Simulation summary

Compound & Symmetry & Functional & Result \\
\hline
SrCa$_2$PbTeSe$_3$ & Pm & PBEsol & volume of the conventional unit cell 229.9 Å³; number of atoms in the cell 8; volume per atom 28.74 Å³ \\
BeSnPAs & I212121 & HSE06 & unit cell volume 333.9 Å³; number of formula units Z 4; volume per atom 20.87 Å³ \\
Mg3CdTe4 & P-43m & OFR2 & unit cell volume 265.5 Å³; number of formula units Z 1 \\
TaAu$_4$ & I4/m & MACE-MPA-0 (machine-learned potential) & cell volume (Z = 2) 174.9 Å³; volume per atom 17.49 Å³ \\